First-principles data

Y2IrNi3 (R-3m)
functional: AM05
unit cell volume (hexagonal axes): 277.1 Å³
number of atoms in the cell: 18

Ba2Ge2Se3Te3 (Cm)
functional: PET-OMat-S (machine-learned potential)
unit cell volume: 703.2 Å³
number of formula units Z: 2
volume per atom: 35.16 Å³

Ce2NOCl (P2/m)
functional: PBEsol
unit cell volume (Z = 2): 186.2 Å³

Sn2TeSe6 (C2/m)
functional: rVV10
unit cell volume (18 atoms): 500.5 Å³

Ba3SiO (Pm-3m)
functional: r2SCAN
unit cell volume: 157.7 Å³
number of formula units Z: 1

GaY3N4 (P3m1)
functional: PET-OMAD-S (machine-learned potential)
unit cell volume (8 atoms): 126.7 Å³
volume per atom: 15.83 Å³

CoPtSi2 (P21)
functional: MACE-MPA-0 (machine-learned potential)
unit cell volume (8 atoms): 101.2 Å³

CoAlSn (I4mm)
functional: r2SCAN
unit cell volume (6 atoms): 92.17 Å³

MnRuNiAl (F-43m)
functional: AM05
unit cell volume: 198.0 Å³
number of formula units Z: 4
volume per atom: 12.37 Å³

YZnAsS (R3m)
functional: HSE06+D3
unit cell volume (hexagonal axes): 269.0 Å³
number of atoms in the cell: 12

CaMgSi2O4(OH)4 (P1)
functional: r2SCAN+rVV10
unit cell volume: 148.3 Å³
number of formula units Z: 1

MgIn2Ga3 (C2/c)
functional: r2SCAN
unit cell volume (Z = 4): 509.8 Å³

PbSi8C (R3m)
functional: r2SCAN+SOC
unit cell volume (hexagonal axes, 30 atoms): 591.0 Å³

Ca2In2O5 (Ima2)
functional: PBE
unit cell volume (Z = 4): 526.2 Å³
volume per atom: 14.62 Å³

Ga5AlN6 (P31m)
functional: PET-OMat-S+D3(BJ) (machine-learned potential)
unit cell volume: 135.8 Å³
number of formula units Z: 1

FeCoNi4 (Pmm2)
functional: r2SCAN
unit cell volume: 64.62 Å³
number of formula units Z: 1
volume per atom: 10.77 Å³

cubic calcium titanate
functional: BLYP
unit cell volume: 60.20 Å³
number of atoms in the cell: 5

Sr3CaSn2O8 (Amm2)
functional: HSE06
unit cell volume: 408.0 Å³
number of atoms in the cell: 28

Ta3Te5 (C2/m)
functional: r2SCAN+rVV10
unit cell volume: 1692 Å³
number of atoms in the cell: 64

VWN2 (P-6m2)
functional: PET-OMAD-S (machine-learned potential)
unit cell volume: 111.4 Å³
number of formula units Z: 3

Y2ZrC3 (I4/mmm)
functional: BEEF-vdW
unit cell volume (Z = 2): 182.3 Å³

SnZn3O4 (P3m1)
functional: MACE-MPA-0 (machine-learned potential)
unit cell volume: 110.6 Å³
number of formula units Z: 1

Hf2Ti2NbC5 (Imm2)
functional: SevenNet-0 (machine-learned potential)
unit cell volume: 228.7 Å³
number of formula units Z: 2
volume per atom: 11.44 Å³

Li2NbF6 (P-31m)
functional: r2SCAN
unit cell volume: 96.75 Å³
number of atoms in the cell: 9